DFT results

TaC$_2$H$_6$SeCl$_5$ [No. 36] / r²SCAN+rVV10 / gap slope with pressure -80.2 meV/GPa / calculated gap slope with log volume 0.87 eV / calculated least direct gap slope with log volume 0.87 eV / hydrostatic bulk modulus 10.8 GPa
BaHfO$_6$SnSr [No. 216] / DFT-r2SCAN / gap slope with pressure 73.9 meV/GPa / calculated gap slope with log volume -12.5 eV / calculated least direct gap slope with log volume -12.5 eV / hydrostatic bulk modulus 169 GPa
PtSeSn [No. 29] / DFT-r2SCAN / gap slope with pressure 23.5 meV/GPa / calculated gap slope with log volume -2.74 eV / calculated least direct gap slope with log volume -0.37 eV / hydrostatic bulk modulus 117 GPa
Cl$_9$Rb$_3$W$_2$ [No. 194] / r²SCAN+U+rVV10 / gap slope with pressure -141 meV/GPa / calculated gap slope with log volume 2.56 eV / log moment slope with log volume 0.23 / hydrostatic bulk modulus 18.2 GPa